CsRbK2OI2 (space group I4mm) was studied in HSE06 hybrid DFT, where its calculated band-gap energy equals 2.5 eV.

Within HSE06 hybrid DFT, chalcopyrite BeSiP2 is found to have a calculated band-gap energy of 1.9 eV.

Within DFT (PBEsol), BaFeCoP2 (space group F222) is found to have a calculated band-gap energy of 0.0 eV.

Within r2SCAN+SOC, PtSeTe (space group C2/m) is found to have a calculated band-gap energy of 0.0 eV.

Within rev-vdW-DF2, SrBi2S4 (space group R-3m) (R-3m chemical order, 20% hetero-pairs) is found to have a calculated band-gap energy of 0.0 eV.

Within r2SCAN+rVV10, CdIn4P4S (space group R3m) is found to have a calculated band-gap energy of 0.9 eV.

Within HSE06 hybrid DFT, TaSn2PtS8 (space group P2/m) ((001) biaxial strain, ε = +1%) is found to have a calculated band-gap energy of 0.0 eV.

Mg2Zn3CdSe4Te2 (space group Cm) was studied in GW (G0W0@PBEsol), where its calculated band-gap energy equals 1.5 eV.

Within r2SCAN meta-GGA, MoPt6Al (space group P4/mmm) is found to have a calculated band-gap energy of 0.0 eV.

Within HSE06 hybrid DFT, BaW2O6 (space group Pmma) is found to have a calculated band-gap energy of 0.0 eV.

Within HSE06 hybrid DFT, Li2CuBr3 (space group Imm2) is found to have a calculated band-gap energy of 3.8 eV.

PbCd3O2(OH)4F2 (space group P2/m) was studied in GW (G0W0@HSE06), where its calculated band-gap energy equals 3.0 eV.

Within HSE06 hybrid DFT, the (110) surface of Li4UO5 (space group I4/m) (14.2 Å film) is found to have a calculated band-gap energy of 4.1 eV.

NaAc2OsSe6 (space group Fm-3m) was studied in MS1, where its calculated band-gap energy equals 0.0 eV.

tetragonal zircon bismuth vanadate (space group I4_1/amd) was studied in LMBJ, where its calculated band-gap energy equals 3.1 eV.

Cs6NpO6 (space group R-3) was studied in r2SCAN+U, where its calculated band-gap energy equals 2.5 eV.

HfTaTi2N4 (space group Pmmm) was studied in MS1, where its calculated band-gap energy equals 0.0 eV.

SrGaSbO5 (space group C2/c) was studied in HSE06 hybrid DFT, where its calculated band-gap energy equals 4.1 eV.

MgTeO4 (space group P2_1/c) was studied in DD-RSH-CAM with spin-orbit coupling, where its calculated band-gap energy equals 5.0 eV.

Within DFT (PBEsol), ordered Sn0.25Ge0.75(100) (space group C2) (16.7 Å film with H-terminated surfaces) is found to have a calculated band-gap energy of 0.3 eV.

EuReH9 (space group P6_3/mmc) was studied in HSE06 hybrid DFT, where its calculated band-gap energy equals 2.5 eV.

Within r2SCAN0, α-manganese molybdate is found to have a calculated band-gap energy of 4.9 eV.

Ti2Te3 (space group C2/m) was studied in r2SCAN+rVV10, where its calculated band-gap energy equals 0.0 eV.

Hf2Rh3In (space group P-3m1) was studied in r2SCAN meta-GGA, where its calculated band-gap energy equals 0.0 eV.